DFT results

Within PBEsol, with HSE06's band energies, corundum-type In2O3 (space group R-3c) is found to have a hole transport relaxation time τh of 7 fs, a hole mobility μh along the tetragonal, trigonal or hexagonal c axis of 5 cm²/Vs, a hole mobility μh along the most favorable axis, calculated with full matrix elements of 5 cm²/Vs, an abs(S) at nh = 10¹⁸ cm⁻³ (same model) of 770 μV K⁻¹, a valence-band DOS mass m*_DOS based on HSE06 band energies of 16.80 mₑ and an electron mobility perpendicular to the c axis in a tetragonal, trigonal or hexagonal crystal of 510 cm²/Vs.